Computed values

Q: What does PBEsol give for rhombohedral CaMgO2 [R-3m, no. 166] (-1% biaxial strain in the (11-20) plane)?
A: The volume is 11.3 Å³/atom.